DFT results

Calculations on K2SeBr6 (potassium hexabromoselenate) (Fm-3m) with DFT-r2SCAN yield a total magnetic moment of 0.00 μB/formula unit.
With DFT-r2SCAN, we obtain for Na2Al4O7 (P-1) a magnetic moment of 0.00 μB/formula unit.
Calculations on MnIn15Sb8P8 (C2) with r²SCAN+rVV10 yield a magnetic moment of 4.02 μB/formula unit.
Calculations on PdSc2NpO8 (Cmmm) with DFT-r2SCAN yield a magnetic moment of 0.00 μB per formula unit.
Calculations on K2AlF5 (potassium pentafluoroaluminate) (P4/mmm) with r²SCAN+rVV10 yield a net moment per formula unit of 0.00 μB.
Calculations on LiPt2 (Fd-3m) with DFT-PBE yield a net magnetic moment of 0.00 μB per formula unit.
Calculations on Tl3CrS4 (I-43m) with r²SCAN+rVV10 (remark: the magnetic order is undecided) yield a net moment per formula unit of 1.00 μB.
With DFT-r2SCAN, we obtain for Fe7Ni5 (Cmmm) a total magnetic moment of 23.9 μB/formula unit.
With DFT-r2SCAN, we obtain for La5In2Si2 (Cmce) a net magnetic moment of 0.00 μB per formula unit.
With r²SCAN+rVV10, we obtain for CuHgI3 (C2221) a total spin moment of 0.00 μB per formula unit.
With DFT-r2SCAN, we obtain for Pd3B (C2/m) a magnetic moment of 0.00 μB per formula unit.
With r²SCAN+D4, we obtain for BSe (boron monoselenide) (Cmc2_1) a net magnetic moment of 0.00 μB per formula unit.
With DFT-r2SCAN, we obtain for Ta5NbC6 (C2/m) a magnetic moment of 0.00 μB per formula unit.
Calculations on LiAc4Ti3O12 (P-1) with r²SCAN+U yield a total magnetic moment of 0.00 μB per formula unit.
With DFT-HSE06, we obtain for CrZrCN (R3m) (remark: not the ground state) a net magnetic moment of 2.92 μB/formula unit.
With DFT-PBE, we obtain for Pb2WReO6 (Fm-3m) (remark: another spin order may be lower) a magnetic moment of 0.77 μB/formula unit.
With DFT-r2SCAN, we obtain for AgCuSe (copper silver selenide) (C2/m) a net magnetic moment of 0.00 μB/formula unit.
Calculations on AgCuF3 (I4/mcm) with DFT-r2SCAN yield a total magnetic moment per formula unit of 1.0 μB.
Calculations on SrW5Ge3 (P2_1/m) with DFT-r2SCAN yield a net moment of 0.00 μB per formula unit.
With r²SCAN+rVV10, we obtain for Sc2TeS (R3m) a net moment per formula unit of 0.00 μB.
Calculations on FeCo2 (P-6m2) with DFT-PBE (remark: another spin order may be lower) yield a total spin moment of 5.62 μB per formula unit.
Calculations on MgZnPtO4 (P4_122) with DFT-r2SCAN yield a total spin moment per formula unit of 0.00 μB.
Calculations on Ag2TiO3 (silver titanate) (C2/c) with HSEsol yield a net magnetic moment of 0.00 μB per formula unit.
Calculations on MnRuAs (P-62m) with DFT (LDA) yield a magnetic moment of 3.90 μB per formula unit.
With vdW-DF-cx, we obtain for ScSbSe3 (R3m) a magnetic moment of 0.00 μB/formula unit.
Calculations on LaMoO3 (R-3c) with DFT-r2SCAN yield a magnetic moment per formula unit of 0.00 μB.
With r²SCAN+D4, we obtain for Nb3S2 (I4/mmm) a total spin moment of 0.00 μB/formula unit.
With r²SCAN+rVV10, we obtain for V2P4S13 (P-1) a total spin moment per formula unit of 0.00 μB.
With r²SCAN+rVV10, we obtain for Li3GaGe2 (Cmcm) a net magnetic moment of 0.00 μB/formula unit.
Calculations on La3Au2Sb3 (P-6m2) with r²SCAN+rVV10 yield a magnetic moment of 0.00 μB/formula unit.
Calculations on Ca32HfTi7N32 (P1) with r²SCANh yield a magnetic moment of 0.00 μB per formula unit.
With DFT-PBEsol, we obtain for half-Heusler MgNiSb (F-43m) a net magnetic moment per formula unit of 0.00 μB.